Computed values

According to r2SCAN meta-GGA, tetragonal ordered ScGa0.5Al0.5 in P4/mmm, #123 has a real dielectric function ε1(633 nm) of -0.97 and an imaginary dielectric function ε2(633 nm) of 29. At the r2SCAN+rVV10 level, trigonal Sb2Si2Te15 in P-31m, #162 (non-spin-polarized) shows a calculated Eg^dir of 0.52 eV. According to DD-RSH-CAM, a selenium vacancy in rhombohedral ordered Hg0.5Cd0.5Se0.5S0.5 in R3m, #160 (remark: further charges may be stable) has a transition level ε(2+/0) measured from the VBM of 0.78 eV and a transition level ε(2+/0) measured down from the CBM of 0.13 eV. At the PET-MAD-S 1.6 (machine-learned potential) level, substitutional titanium on the calcium site (next to 6 Ge) in hexagonal CaInGe in P63/mmc, #194 (sublattice concentration 1/12) shows a ΔE_sub of 3.0 eV. At the r2SCAN+rVV10 level, cubic Fr2NaCmBr6 in Fm-3m, #225 shows an average vibrational frequency of the francium atoms of 32 1/cm, an average vibrational frequency of the sodium atoms of 168 1/cm, a mean vibrational frequency of the curium atoms of 86 1/cm and an average vibrational frequency of the bromine atoms of 83 1/cm. At the r2SCAN meta-GGA level, rhombohedral CoNiSi4 in R-3m, #166 shows a second-order elastic constant C11 of 325 GPa, a second-order elastic constant C12 of 131 GPa, a second-order elastic constant C13 of 109 GPa, a second-order elastic constant C33 of 347 GPa, a second-order elastic constant C44 of 76.5 GPa and a second-order elastic constant C14 of -28.3 GPa. At the r2SCAN meta-GGA level, ε-Fe5Al8 (remark: without LO-TO splitting) shows a highest phonon wavenumber at q = 0 (without LO–TO splitting) of 428 1/cm. At the r2SCAN+rVV10 level, monoclinic Y2MgTe4 in C2/m, #12 shows a second-order elastic constant C46 of 3.4 GPa. According to r2SCAN meta-GGA, AgIn2SbO6 in R3 has a conduction-band density-of-states effective mass of 0.20 m_0, an effective conduction band density of states (300 K) of 2.3e+18 per cm³, an energy of the next conduction band above the lowest one of 4.70 eV, a mh of 5.4 m_0, a hole density-of-states effective mass of 19 m_0 and an effective DOS Nv (T = 300 K) of 2e+21 per cm³. According to r2SCAN+rVV10, orthorhombic Rb2Al2Si3S10 in Fdd2, #43 has a distance to the convex hull of 22 meV atom⁻¹, an energy of cohesion of 4.34 eV per atom and a ρ of 2.41 g/cc. At the r2SCAN with HSE06 band edges level, a niobium vacancy in orthorhombic barium metaniobate (BaNb2O6) in Pbam, #55 shows a transition level ε(3+/2+) measured down from the CBM of 3.27 eV. According to HSE06 hybrid DFT, rhombohedral Ag3CuSe2 in R32, #155 has a calculated Eg of 0.6 eV.